Compound & Space group & Case & Functional & Remark & Result \\
\hline
monoclinic K$_{6}$Si$_{2}$O$_{7}$ & #14 & T = 300 K & r2SCAN meta-GGA & - & constant-volume heat capacity 1.93 MJ/(m³ K) \\
tetragonal Ca$_{2}$Pd$_{4}$As$_{3}$ (calcium palladium arsenide) & #119 & - & r2SCAN meta-GGA & - & Drude plasma frequency 3.44 eV; v$_{F}$,rms 5.02 ×10⁵ m/s; figure of merit ρ$_{0λ}$ 21.5 ×10⁻¹⁶ Ω m²; lowest free-carrier plasma energy 2.30 eV; ħω_p (max) 3.89 eV; ρλ along the most favorable axis 17.1 ×10⁻¹⁶ Ω m² \\
NiAs-type chromium antimonide & - & - & r2SCAN meta-GGA & - & Cr 3d electron count per atom (filled states) 5.0; centre of gravity of the occupied Cr 3d states with respect to the Fermi energy -2.69 eV; Sb 5s electron count per atom (filled states) 1.6; centre of gravity of the occupied Sb 5s states with respect to the Fermi energy -10.10 eV; Sb 5p electron count per atom (filled states) 3.7; centre of gravity of the occupied Sb 5p states with respect to the Fermi energy -3.47 eV \\
tetragonal AgCu$_{2}$Br$_{4}$ (silver copper bromide) & #111 & at a pressure of 1 GPa & r2SCAN meta-GGA & - & volume per atom 26.0 Å³/atom \\
LaRh2Al5 & Immm & - & r2SCAN meta-GGA & metallic, and in good metals electrons carry most of the heat & K/G 2.11; P-wave velocity V$_{P}$ 5.41 km s⁻¹; transverse sound velocity 2.92 km s⁻¹; average acoustic velocity 3.26 km s⁻¹; Debye temperature 368 K; minimum lattice thermal conductivity 0.90 W/(m K) \\
tetragonal In$_{4}$GeSb$_{2}$Te & #121 & electrons & r2SCAN + SOC & The undoped crystal's own electrons and holes change the coefficient by 10 μV/K or more up to 10¹⁸ per cm³ at 600 K and up to 10¹⁹ at 900 K, and the second set's often at heavier doping and lower temperature too. Those values hang on the gap, and on giving electrons and holes the same relaxation time. r2SCAN usually makes a gap too narrow. HSE06 gives these bands a gap of 0.22 eV & maximum S²σ/τ at 300 K 0.51 ×10¹⁰ W/(m K² s); maximum S²σ/τ at 600 K 3.5 ×10¹⁰ W/(m K² s); maximum S²σ/τ at 900 K 11 ×10¹⁰ W/(m K² s) \\
orthorhombic TaW$_{3}$ intermetallic & #71 & - & r2SCAN meta-GGA & - & Ta 5d contribution to N(E$_{F}$) in states per eV per Ta atom 0.27; W 5d contribution to N(E$_{F}$) in states per eV per W atom 0.26 \\
rhombohedral BCAO (BaCo$_{2}$(AsO$_{4}$)$_{2}$) & #148 & (01$\bar{1}$5) facet, terminated by O over O, from the bulk band edges & r2SCAN+U & - & surface EA 4.05 eV \\
orthorhombic Ca$_{3}$AsN & #62 & - & r2SCAN + SOC & - & intrinsic carrier concentration at 600 K 2.6e+14 per cm³; intrinsic carrier concentration at 900 K 3.1e+16 per cm³ \\
orthorhombic SrMn$_{3}$(PO$_{4}$)$_{3}$ & #74 & - & r2SCAN+U & - & theoretical change in the smallest direct energy gap per unit volumetric strain -1.11 eV; log-log slope of magnetic moment versus volume 0.10; bulk modulus under hydrostatic loading 106 GPa \\
BaZrO$_{3}$(110) grown on Sc$_{4}$C$_{3}$(110) & - & - & r2SCAN+rVV10 & - & d$_{min}$ (film–substrate) 1.97 Å \\
AgAsP2Se6 & R-3 & - & r2SCAN+rVV10 & - & elastic constant C$_{15}$ 4.4 GPa \\
Sr4N2F5 & Immm & - & r2SCAN meta-GGA & - & log-log slope of magnetic moment versus volume 0.05; bulk modulus under hydrostatic loading 63.1 GPa \\
MnV2(PO4)3 & C2/c & - & r2SCAN+U & - & Mn 3d electron count per atom (filled states) 5.1; centre of gravity of the occupied Mn 3d states with respect to the Fermi energy -3.29 eV; V 3d electron count per atom (filled states) 3.0; centre of gravity of the occupied V 3d states with respect to the Fermi energy -3.56 eV; P 3p electron count per atom (filled states) 1.0; centre of gravity of the occupied P 3p states with respect to the Fermi energy -7.03 eV \\
half-Heusler ScPdSb & F-43m & C on Sb's site, in the growth that favours it most & r2SCAN with HSE06 band edges & - & formation energy with the Fermi level at midgap 4.20 eV \\
monoclinic EuTiO$_{3}$Cl & #12 & - & r2SCAN meta-GGA & - & shear modulus 41.1 GPa; tensile modulus 107 GPa; ν 0.31; ρ 5.09 g/cm³; bulk modulus under hydrostatic loading 89.1 GPa; Ranganathan–Ostoja-Starzewski anisotropy index 0.52 \\